Q: What does the study of adsorption in HSE06+D4 (starting from r2SCAN's structures) give for a (2-1-11)-oriented trigonal SrCa2Al6C6 surface (P-31m, no. 162) (slab: large)?
A: The H adsorption energy (HSE06+D4) is -0.20 eV.

Task: estimate the the study of adsorption in HSE06+D4 (starting from r2SCAN's structures) result for the (10-17) surface of PdAu6 (R-3m).
Answer: H adsorption energy (HSE06+D4) -0.194 eV